Calculated properties

Crystal & Space group & System & Theory & Result \\
\hline
ZrN(001)–Au(111) interface & - & - & r2SCAN+rVV10 & W$_{sep}$ 2.35 J m-2; effective work of adhesion min(W$_{sep}$, 2γ_metal) 2.35 J m-2; θ$_{c}$ 23 degrees; interfacial distance 2.65 Å \\
CaHgLi & Cmcm & - & DFT-r2SCAN & free-carrier plasma frequency 3.80 eV; Fermi-surface rms average of v$_{F}$ 4.80 ×10⁵ m/s; ρ$_{0λ}$ product 19.7 ×10⁻¹⁶ Ω m²; lowest plasma frequency ω$_{p}$ 2.64 eV; ω$_{p}$,max 5.00 eV; resistivity–mean free path product along the best axis 12.6 ×10⁻¹⁶ Ω m² \\
LaNi$_{2}$P$_{2}$Sr & P$\bar{3}$m1 & - & DFT-r2SCAN & electric field gradient V$_{zz}$ at P -1.81 ×10²¹ V/m²; quadrupole asymmetry parameter for phosphorus 0.00 \\
LT-GePtTi & - & +3% biaxial (110) strain at constant perpendicular cell length & DFT-PBEsol & strain energy E$_{s}$ 32.92 meV per atom; average in-plane stress (tensile positive) 9.944 GPa \\
TiSi$_{2}$(001) (Cmcm)/tetragonal ScVO$_{4}$(101) junction & - & - & r2SCAN+rVV10 & minimum distance across the interface d$_{min}$ 1.76 Å; interfacial dipole 0.95 eV \\
Cd3ZnTe4 & I-42m & Cd on Zn's site, in the growth that favours it most & r2SCAN+rVV10 with HSE06 band edges & formation energy at the VBM for charge state 0 0.03 eV \\
In$_{3}$La$_{2}$Ni$_{2}$ & C2/m & - & DFT-r2SCAN & hyperbolic bandwidth 0.00 eV; average interband ε₂ between 800 and 2500 nm 39 \\
monoclinic O$_{4}$Pr$_{2}$SiTe & - & - & DFT-r2SCAN & n(Te 5s) per atom summed over filled states 1.7; DOS-weighted average of E − E$_{VBM}$ over occupied Te 5s states -10.04 eV; n(Te 5p) per atom summed over filled states 4.7; DOS-weighted average of E − E$_{VBM}$ over occupied Te 5p states -1.51 eV \\